First-principles data

| formula | symmetry | functional | remark | result |
|---|---|---|---|---|
| Cd2Mg3STe4 | R3m | optPBE-vdW | - | unit-cell volume (hexagonal axes) 995.0 Å³; number of formula units Z 3; volume per atom 33.17 Å³ |
| α-sodium aluminate | - | PET-OMAD-S (machine-learned potential) | - | unit-cell volume (hexagonal axes, Z = 3) 114.2 Å³ |
| Cu9In4 intermetallic | P-43m | r²SCAN | - | unit-cell volume 752.0 Å³; number of atoms in the cell 52; volume per atom 14.46 Å³ |
| Hf3Nb5C8 (hafnium niobium carbide) | Amm2 | GGA-PBE | - | unit-cell volume 374.4 Å³; number of formula units Z 2 |
| Rb2Zn2OS2 | C2/m | LDA | - | unit-cell volume (Z = 2) 288.4 Å³ |
| SnSiGe2 | Fmm2 | GGA-PBEsol | - | unit-cell volume 322.9 Å³; number of formula units Z 4; volume per atom 20.18 Å³ |
| Sr3CaSe4 | P4/mmm | r2SCAN+rVV10 | - | unit-cell volume 234.6 Å³; number of formula units Z 1 |
| TiPtO4 (titanium platinum oxide) | Imm2 | GGA-PBEsol | - | unit-cell volume 509.4 Å³; number of atoms in the cell 48 |
| PNF2 | Cmc21 | optB86b-vdW | - | unit-cell volume 220.3 Å³; number of formula units Z 4 |
| SrFCl | P63/mmc | GGA-PBEsol | - | unit-cell volume 121.0 Å³; number of atoms in the cell 6 |
| InSnBr3 (indium tin bromide) | R3c | GGA-PBEsol | - | unit-cell volume (hexagonal axes, 30 atoms) 1083 Å³ |
| NaAuTe (sodium gold telluride) | Pnma | r2SCAN+rVV10 | - | unit-cell volume 329.0 Å³; number of formula units Z 4 |
| TiSn3S6Se2 | R-3m | r2SCAN+rVV10 | - | unit-cell volume (hexagonal axes, 36 atoms) 840.0 Å³ |
| CsIn2Br3 | Pmc21 | r2SCAN+rVV10 | - | unit-cell volume 433.6 Å³; number of formula units Z 2 |
| CdSnCl6 (cadmium tin chloride) | R-3 | LDA | - | unit-cell volume (hexagonal axes) 553.5 Å³; number of atoms in the cell 24 |
| UFe2CSi | Cmcm | MACE-MPA-0 (machine-learned potential) | - | unit-cell volume (20 atoms) 259.8 Å³ |
| Ti4CoNiAl5 | Pm | EAM (force field) | doubtful: it relaxed to a cell whose proportions differ from the given one's by over 8% | unit-cell volume (11 atoms) 182.4 Å³ |
| Sn2Pt3S5Se5 | P3m1 | r2SCAN+D3(BJ) | - | unit-cell volume (15 atoms) 327.4 Å³ |
| Cs4NaLi3Se4 (cesium sodium lithium selenide) | I-42m | r²SCAN | - | unit-cell volume 728.5 Å³; number of atoms in the cell 24; volume per atom 30.35 Å³ |
| PtRh2O4 (platinum rhodium oxide) | P2/m | r²SCAN | - | unit-cell volume (14 atoms) 157.9 Å³ |
| BaTa4O6 (barium tantalum oxide) | P4/mmm | r²SCAN | - | unit-cell volume (Z = 1) 143.1 Å³; volume per atom 13.01 Å³ |
| Eu2PtSi3 (europium platinum silicide) | P6/mmm | r²SCAN | - | unit-cell volume 256.1 Å³; number of formula units Z 2 |
| TiV2 intermetallic | I4/mmm | PET-MAD-S 1.6 (machine-learned potential) | - | unit-cell volume (Z = 2) 88.20 Å³ |
| Sc2Au4ZnAl intermetallic | R-3m | r²SCAN | - | unit-cell volume (hexagonal axes) 419.5 Å³; number of atoms in the cell 24 |